DFT results

DFT-r2SCAN gives ZnIrRhGe (F4̄3m, no. 216) a mean Bader charge (Rh) of -0.37 e, a mean Bader charge (Ir) of -0.82 e, a mean Bader charge (Zn) of 0.61 e and a mean Bader charge (Ge) of 0.58 e.

DFT-r2SCAN predicts that InCu₂Sr₆ (Immm, no. 71) has a mean Bader charge (Sr) of 1.07 e, a mean Bader charge (Cu) of -1.50 e and a mean Bader charge (In) of -2.52 e.

DFT-r2SCAN gives Rh5AgZn6 (Immm) a mean Bader charge (Rh) of -0.51 e, a mean Bader charge (Ag) of -0.13 e and a mean Bader charge (Zn) of 0.45 e.

DFT-r2SCAN predicts that Na3Ag2IrO6 (C2/m) has a mean Bader charge (Na) of 0.87 e, a mean Bader charge (Ag) of 0.78 e, a mean Bader charge (Ir) of 2.21 e and a mean Bader charge (O) of -1.07 e.